We ran r2SCAN on Ca4IrO6 [R-3c] and found that its log-log slope of magnetic moment versus volume is 0.06 and its bulk modulus (K) is 119 GPa. When Ti2CoNiIr2Al2 [P-4m2] is calculated with r2SCAN, the log-log slope of magnetic moment versus volume is 1.02 and the bulk modulus (K) is 209 GPa. When Co2Mn4GeSi [P-4m2, No. 115] is calculated with r2SCAN, the log-log slope of magnetic moment versus volume is 1.39 and the bulk modulus (K) is 136 GPa. When Nb4Li3O12 [P1, No. 1] is calculated with r2SCAN, the log-log slope of magnetic moment versus volume is 0.17 and the bulk modulus (K) is 95.3 GPa. We ran r2SCAN on Fe2TbSi2 [I4/mmm, No. 139] (remark: 4f moments left out) and found that its log-log slope of magnetic moment versus volume is 0.70 and its bulk modulus (K) is 128 GPa. When AlCr3 [Pm-3n, No. 223] is calculated with r2SCAN, the log-log slope of magnetic moment versus volume is 0.99 and the bulk modulus (K) is 88.3 GPa. When MoV2Te6 [C2/m, No. 12] is calculated with r2SCAN+rVV10, the log-log slope of magnetic moment versus volume is 1.70 and the bulk modulus (K) is 29.0 GPa. We ran r2SCAN on NiInCr4S8 [F-43m] and found that its log-log slope of magnetic moment versus volume is 0.56 and its bulk modulus (K) is 87.9 GPa. We ran r2SCAN+U on In2FeTeO8 [Cmmm, No. 65] and found that its log-log slope of magnetic moment versus volume is 0.80 and its bulk modulus (K) is 161 GPa. We ran r2SCAN on ScZr2Co9 [R-3m] and found that its log-log slope of magnetic moment versus volume is 1.25 and its bulk modulus (K) is 158 GPa.